Calculated properties

| Crystal | Symmetry | Theory | Calculated density [g/cm3] | Formation energy ΔE_cp relative to the most competing phases [meV/atom] | Atomization energy per atom [eV atom⁻¹] | DOS at E_F [per eV per atom] |
|---|---|---|---|---|---|---|
| MnRhGe | Ima2 | r2SCAN meta-GGA | 8.68 | -81 | 4.71 | 0.37 |